First-principles data

TlCu6S4 (space group I4/mmm), (103) surface, ending in S over Cu by r2SCAN -> E_surf 0.30 J/m2
Ag5Al4 (space group I4/mmm) by r2SCAN -> number of 4d electrons per silver atom in filled states 9.8, occupied Ag 4d band center relative to the Fermi level -5.82 eV, number of 3p electrons per aluminum atom in filled states 2.5, occupied Al 3p band center relative to the Fermi level -4.15 eV